At the DFT-r2SCAN level, Ti₅WZn₄ [P4/mmm] shows a plasma frequency of 2.63 eV, a vF,rms of 2.87 ×10⁵ m/s, an electrical resistivity times electron MFP of 21.9 ×10⁻¹⁶ Ω m², a min. plasma freq. of 1.68 eV, a maximum Drude plasma frequency of 2.99 eV and a product of resistivity and electron mean free path along the most favourable axis of 17.1 ×10⁻¹⁶ Ω m².

According to DFT-r2SCAN, SrPd₃Al₂ [P6/mmm] has a plasma frequency of 4.97 eV, a vF,rms of 9.16 ×10⁵ m/s, an electrical resistivity times electron MFP of 20.4 ×10⁻¹⁶ Ω m², a min. plasma freq. of 2.31 eV, a maximum Drude plasma frequency of 7.97 eV and a product of resistivity and electron mean free path along the most favourable axis of 8.63 ×10⁻¹⁶ Ω m².

At the DFT-r2SCAN level, Mg₅Pd [Pmma] shows a plasma frequency of 5.98 eV, a vF,rms of 8.86 ×10⁵ m/s, an electrical resistivity times electron MFP of 12.8 ×10⁻¹⁶ Ω m², a min. plasma freq. of 5.74 eV, a maximum Drude plasma frequency of 6.41 eV and a product of resistivity and electron mean free path along the most favourable axis of 11.6 ×10⁻¹⁶ Ω m².

According to DFT-r2SCAN, Hf₃Al₃C [Fd3̄m] has a plasma frequency of 2.36 eV, a vF,rms of 2.28 ×10⁵ m/s and an electrical resistivity times electron MFP of 22.4 ×10⁻¹⁶ Ω m².

According to DFT-r2SCAN, V3Rh [Pm-3n] has a plasma frequency of 3.81 eV, a vF,rms of 3.96 ×10⁵ m/s and an electrical resistivity times electron MFP of 13.8 ×10⁻¹⁶ Ω m².

According to DFT-r2SCAN, LaPd₇As₂ [I4/mmm] has a plasma frequency of 3.77 eV, a vF,rms of 4.87 ×10⁵ m/s, an electrical resistivity times electron MFP of 18.3 ×10⁻¹⁶ Ω m², a min. plasma freq. of 3.12 eV, a maximum Drude plasma frequency of 4.06 eV and a product of resistivity and electron mean free path along the most favourable axis of 15.1 ×10⁻¹⁶ Ω m².

At the DFT-r2SCAN level, NiRh₃B₂ [C2/m] shows a plasma frequency of 4.43 eV, a vF,rms of 3.82 ×10⁵ m/s, an electrical resistivity times electron MFP of 10.4 ×10⁻¹⁶ Ω m², a min. plasma freq. of 4.00 eV, a maximum Drude plasma frequency of 4.90 eV and a product of resistivity and electron mean free path along the most favourable axis of 8.83 ×10⁻¹⁶ Ω m².

At the DFT-r2SCAN level, VCrGaN [P-3m1] shows a plasma frequency of 1.89 eV, a vF,rms of 1.64 ×10⁵ m/s, an electrical resistivity times electron MFP of 24.8 ×10⁻¹⁶ Ω m², a min. plasma freq. of 1.22 eV, a maximum Drude plasma frequency of 2.15 eV and a product of resistivity and electron mean free path along the most favourable axis of 19.6 ×10⁻¹⁶ Ω m².

According to DFT-r2SCAN, Li₂Mg₃Au₂Cd [P4̄m2] has a plasma frequency of 6.99 eV, a vF,rms of 10.6 ×10⁵ m/s, an electrical resistivity times electron MFP of 11.1 ×10⁻¹⁶ Ω m², a min. plasma freq. of 6.60 eV, a maximum Drude plasma frequency of 7.18 eV and a product of resistivity and electron mean free path along the most favourable axis of 10.4 ×10⁻¹⁶ Ω m².

According to DFT-r2SCAN, Ba₃Cu₂Ag₄ [C2/m] has a plasma frequency of 3.78 eV, a vF,rms of 6.58 ×10⁵ m/s, an electrical resistivity times electron MFP of 23.6 ×10⁻¹⁶ Ω m², a min. plasma freq. of 3.07 eV, a maximum Drude plasma frequency of 4.12 eV and a product of resistivity and electron mean free path along the most favourable axis of 20.4 ×10⁻¹⁶ Ω m².

At the DFT-r2SCAN level, Pd₆AlBi [P4/mmm] shows a plasma frequency of 2.59 eV, a vF,rms of 4.47 ×10⁵ m/s, an electrical resistivity times electron MFP of 38.8 ×10⁻¹⁶ Ω m², a min. plasma freq. of 2.54 eV, a maximum Drude plasma frequency of 2.61 eV and a product of resistivity and electron mean free path along the most favourable axis of 37.4 ×10⁻¹⁶ Ω m².

According to DFT-r2SCAN, Ca₈Pd₂Bi [C2/m] has a plasma frequency of 2.23 eV, a vF,rms of 3.27 ×10⁵ m/s, an electrical resistivity times electron MFP of 35.3 ×10⁻¹⁶ Ω m², a min. plasma freq. of 2.15 eV, a maximum Drude plasma frequency of 2.33 eV and a product of resistivity and electron mean free path along the most favourable axis of 31.9 ×10⁻¹⁶ Ω m².

At the DFT-r2SCAN level, ZrPd₄Pt₃ [Immm] shows a plasma frequency of 3.94 eV, a vF,rms of 3.70 ×10⁵ m/s, an electrical resistivity times electron MFP of 13.8 ×10⁻¹⁶ Ω m², a min. plasma freq. of 3.26 eV, a maximum Drude plasma frequency of 4.35 eV and a product of resistivity and electron mean free path along the most favourable axis of 10.8 ×10⁻¹⁶ Ω m².

At the r2SCAN+U level, CrP₄O₁₂ [C2/c] shows a plasma frequency of 0.42 eV, a vF,rms of 1.28 ×10⁵ m/s, an electrical resistivity times electron MFP of 395 ×10⁻¹⁶ Ω m², a min. plasma freq. of 0.12 eV, a maximum Drude plasma frequency of 0.70 eV and a product of resistivity and electron mean free path along the most favourable axis of 149 ×10⁻¹⁶ Ω m².

At the DFT-r2SCAN level, Sr₃Pt₄Ge₂ [C2/m] shows a plasma frequency of 3.15 eV, a vF,rms of 4.69 ×10⁵ m/s, an electrical resistivity times electron MFP of 25.9 ×10⁻¹⁶ Ω m², a min. plasma freq. of 1.41 eV, a maximum Drude plasma frequency of 4.25 eV and a product of resistivity and electron mean free path along the most favourable axis of 15.4 ×10⁻¹⁶ Ω m².

At the DFT-r2SCAN level, Ba₄PdGa [C2/c] shows a plasma frequency of 1.37 eV, a vF,rms of 2.36 ×10⁵ m/s, an electrical resistivity times electron MFP of 67.3 ×10⁻¹⁶ Ω m², a min. plasma freq. of 1.24 eV, a maximum Drude plasma frequency of 1.57 eV and a product of resistivity and electron mean free path along the most favourable axis of 50.8 ×10⁻¹⁶ Ω m².

At the DFT-r2SCAN level, Ba₃Ga₅ [P6₃/mmc] shows a plasma frequency of 2.64 eV, a vF,rms of 4.45 ×10⁵ m/s, an electrical resistivity times electron MFP of 34.0 ×10⁻¹⁶ Ω m², a min. plasma freq. of 2.42 eV, a maximum Drude plasma frequency of 3.03 eV and a product of resistivity and electron mean free path along the most favourable axis of 23.9 ×10⁻¹⁶ Ω m².

At the r2SCAN+rVV10 level, BaAg₃S₃ [P6₃/m] shows a plasma frequency of 2.07 eV, a vF,rms of 3.20 ×10⁵ m/s, an electrical resistivity times electron MFP of 39.0 ×10⁻¹⁶ Ω m², a min. plasma freq. of 1.03 eV, a maximum Drude plasma frequency of 3.28 eV and a product of resistivity and electron mean free path along the most favourable axis of 16.5 ×10⁻¹⁶ Ω m².

At the r2SCAN+rVV10 level, Y₄NiTe₂Se [P2/m] shows a plasma frequency of 2.32 eV, a vF,rms of 3.31 ×10⁵ m/s, an electrical resistivity times electron MFP of 32.0 ×10⁻¹⁶ Ω m², a min. plasma freq. of 1.95 eV, a maximum Drude plasma frequency of 2.55 eV and a product of resistivity and electron mean free path along the most favourable axis of 27.5 ×10⁻¹⁶ Ω m².

At the DFT-r2SCAN level, Co₂Rh₃Ir₄ [C2/m] shows a plasma frequency of 4.35 eV, a vF,rms of 3.10 ×10⁵ m/s, an electrical resistivity times electron MFP of 9.43 ×10⁻¹⁶ Ω m², a min. plasma freq. of 2.79 eV, a maximum Drude plasma frequency of 5.98 eV and a product of resistivity and electron mean free path along the most favourable axis of 5.47 ×10⁻¹⁶ Ω m².

At the DFT-r2SCAN level, Ti₃Nb₂Zn₃ [Immm] shows a plasma frequency of 3.13 eV, a vF,rms of 2.97 ×10⁵ m/s, an electrical resistivity times electron MFP of 15.8 ×10⁻¹⁶ Ω m², a min. plasma freq. of 1.88 eV, a maximum Drude plasma frequency of 4.24 eV and a product of resistivity and electron mean free path along the most favourable axis of 8.83 ×10⁻¹⁶ Ω m².

At the DFT-r2SCAN level, chromium arsenide [P6₃/mmc] shows a plasma frequency of 3.02 eV, a vF,rms of 4.33 ×10⁵ m/s, an electrical resistivity times electron MFP of 31.1 ×10⁻¹⁶ Ω m², a min. plasma freq. of 2.74 eV, a maximum Drude plasma frequency of 3.52 eV and a product of resistivity and electron mean free path along the most favourable axis of 22.4 ×10⁻¹⁶ Ω m².

At the DFT-r2SCAN level, La₂Y₂Ag [I4/mmm] shows a plasma frequency of 3.47 eV, a vF,rms of 3.97 ×10⁵ m/s, an electrical resistivity times electron MFP of 17.2 ×10⁻¹⁶ Ω m², a min. plasma freq. of 2.31 eV, a maximum Drude plasma frequency of 3.92 eV and a product of resistivity and electron mean free path along the most favourable axis of 13.8 ×10⁻¹⁶ Ω m².

At the DFT-r2SCAN level, Hf₅Ru₆In [Immm] shows a plasma frequency of 3.69 eV, a vF,rms of 6.45 ×10⁵ m/s, an electrical resistivity times electron MFP of 24.1 ×10⁻¹⁶ Ω m², a min. plasma freq. of 3.53 eV, a maximum Drude plasma frequency of 3.97 eV and a product of resistivity and electron mean free path along the most favourable axis of 21.0 ×10⁻¹⁶ Ω m².